V2MoPt8 (C2/m) | r2SCAN | energy above hull 50 meV/atom | cohesive energy 5.93 eV/atom | states at Fermi level 0.71 per eV per atom | unenhanced Sommerfeld coefficient 18.4 mJ/(mol K²) | density 17.8 g/cm³ | formation energy with spin-orbit coupling -0.423 eV/atom
FeCo4Zn (Cmmm) | r2SCAN | energy above hull 41 meV/atom | cohesive energy 4.23 eV/atom | states at Fermi level 0.70 per eV per atom | unenhanced Sommerfeld coefficient 9.90 mJ/(mol K²) | density 8.68 g/cm³
Ba3Ge2N2 (P2_1/m) | r²SCAN+rVV10 | energy above hull 0.0 meV/atom | cohesive energy 4.29 eV/atom | states at Fermi level 0.20 per eV per atom | unenhanced Sommerfeld coefficient 3.22 mJ/(mol K²) | density 5.43 g/cm³
Sr6CaSn3N2 (Cmmm) | r2SCAN | energy above hull 8 meV/atom | cohesive energy 3.51 eV/atom | states at Fermi level 0.10 per eV per atom | unenhanced Sommerfeld coefficient 2.9 mJ/(mol K²) | density 4.62 g/cm³ | formation energy with spin-orbit coupling -0.825 eV/atom
Ti6Rh5Cu (Immm) | r2SCAN | energy above hull 40 meV/atom | cohesive energy 5.61 eV/atom | states at Fermi level 0.96 per eV per atom | unenhanced Sommerfeld coefficient 27.1 mJ/(mol K²) | density 8.18 g/cm³
Sc7Zr2 (Cmcm) | r2SCAN | energy above hull 16 meV/atom | cohesive energy 4.39 eV/atom | states at Fermi level 1.05 per eV per atom | unenhanced Sommerfeld coefficient 22.23 mJ/(mol K²) | density 3.76 g/cm³
NiCuZn (I4mm) | r2SCAN | energy above hull 64 meV/atom | cohesive energy 3.44 eV/atom | states at Fermi level 0.35 per eV per atom | unenhanced Sommerfeld coefficient 2.46 mJ/(mol K²) | density 8.95 g/cm³
LaCuAsF (P4/nmm) | r2SCAN | energy above hull 0.0 meV/atom | cohesive energy 5.06 eV/atom | states at Fermi level 0.03 per eV per atom | unenhanced Sommerfeld coefficient 0.32 mJ/(mol K²) | density 7.06 g/cm³